Computed values

At the linear response in PBEsol level, Mo1 Nb2 Se1 in No. 129 shows an electron-phonon coupling λ of 0.81.